DFT (r2SCAN) predicts that TiGe (Cmcm, no. 63) has a highest phonon energy of 38 meV.